Calculated properties

In the lab, NbSi2 (CrSi2 type, P6222) shows a density of 5.65 g/cm³ (from lattice parameters). At the r2SCAN level, C54 NbSi₂ [Fddd] shows a volumetric mass density of 5.62 g/cm3, an energy relative to competing phases of 25 meV atom⁻¹, a cohesive energy per atom of 5.77 eV per atom and an electronic density of states at the Fermi level N(EF) of 0.26 per eV per atom.
At the r2SCAN+rVV10 level, PbPaTe [I4/mmm] shows a volumetric mass density of 10.85 g/cm3, an energy relative to competing phases of -47 meV atom⁻¹ and a cohesive energy per atom of 4.80 eV per atom.
According to HSE06, CrCdGaF₆ [P312] has a volumetric mass density of 3.868 g/cm3, a mean nearest-neighbour (NN) spacing of 2.037 Å and a length of lattice vector a of 5.630 Å.
At the r2SCAN+rVV10 level, non-crystalline Zr₀.₅₅Al₀.₄₅O₁.₇₈ (remark: a learned potential made the glass) shows a gravimetric density of 4.638 g/cm3, an E of 143.647 GPa, a cation coordination number (mean) of 5.682, a bond length (mean) of 2.011 Å and an energy of formation ΔEf of -3.469 eV per atom.